formula & symmetry & case & theory & result \\
\hline
(112̄0) SrPtZn surface & P6̄m2, no. 187 & 10.8 Å thick layer & r2SCAN meta-GGA & near-Fermi-level density of states (DOS, window half-width ≈ 0.2 eV) 0.376 states/eV per atom \\
AgSn₃Te₄ & R3̄m, no. 166 & - & r2SCAN+rVV10 & volume per atom 29.3 A^3/atom \\
Cu₅Zn₂ & C2/c, no. 15 & - & r2SCAN meta-GGA & Cu–Zn nearest-neighbor distance 2.52 angstrom \\
Sc4Pt3Ga & R-3m & - & r2SCAN meta-GGA & number of electrons in occupied 4p states per Ga atom 2.7; occupied Ga 4p band center relative to the Fermi level -2.65 eV \\
ordered La₃AsSe₁.₅S₀.₅ & C2/m, no. 12 & - & r2SCAN+rVV10 & avg. Bader vol. (La) 23.2 Å3; avg. Bader vol. (As) 34.1 Å3; avg. Bader vol. (Se) 33.5 Å3; avg. Bader vol. (S) 29.3 Å3 \\
Tm4O4(BO3)Cl & P21/c & - & r2SCAN meta-GGA & volume per atom 13.3 A^3/atom \\
MoS₂ & R3̄m, no. 166 & - & r2SCAN meta-GGA & computed bandgap 0.00 eV \\
Rb₃MnH₈ & P6₃mc, no. 186 & - & r2SCAN meta-GGA & E_form -0.17 eV per atom \\